| crystal | space group | functional | adsorption energy of intact H2O (r²SCAN) [eV] |
|---|---|---|---|
| CaCu2Si (110) | Pnma | r²SCAN | -0.97 |